Calculated properties

compound; space group; method; result
Ni4Zn3Ga; Pmma; DFT (r2SCAN); "unscreened Drude plasma energy 5.72 eV; minimum principal-axis bare plasma energy ħω_p,min 4.75 eV; lowest plasmon energy ħω_pl 14.18 eV; negative of the ratio of the real to the imaginary part of the permittivity at 633 nm 0.50; total solar absorptance of an opaque surface 37 %; visible light transmittance of a 10 nm film 36 %"
Au3AgSr2; Cm, monoclinic; DFT (r2SCAN); "principal component of the electric field gradient at the silver site 6.92 ×10²¹ V/m²; η of the EFG at Ag 0.20"
RuLiCl2F4; P-42_1m, tetragonal; r²SCAN+rVV10 shifted to the HSE06 gap; "long-wavelength index of refraction 2.15; electronic dielectric constant 4.62; index of refraction at 589 nm 2.59; long-wavelength Δn 0.032; birefringence at 589 nm 0.255; energy at which direct absorption first reaches 1 per micrometre 2.21 eV"
Pnnm PtO2(010) on P63/mmc MoSe2(0001); -; r²SCAN+rVV10; "work of separation per unit area 0.42 J/m2; shortest nearest-neighbor distance across the interface 2.84 Å; interface dipole 2.00 eV"
GaTa2V2Se8; Imm2; DFT (r2SCAN); "E_hull 0.0 meV per atom; E_coh per atom 4.66 eV atom⁻¹; calculated density 6.80 g cm⁻³; formation energy with SOC -0.946 eV atom⁻¹"
Al4Sc2Ba6O15; P2/c, monoclinic; DFT (r2SCAN); "d_NN(Al–O) 1.72 Å; d_NN(Sc–O) 2.09 Å; d_NN(Ba–O) 2.50 Å"
Ba3Bi2O7; I4/mmm; DFT (r2SCAN); volume per atom 17.7 Å3/atom
SnIrV; F-43m, cubic; DFT (r2SCAN); "single-crystal elastic constant C11 258 GPa; single-crystal elastic constant C12 142 GPa; single-crystal elastic constant C44 57.0 GPa"